Calculated properties

Q: What does r²SCAN give for tetragonal Be3MnTi4 [P4/mmm]?
A: The volume is 12.8 Å³ per atom.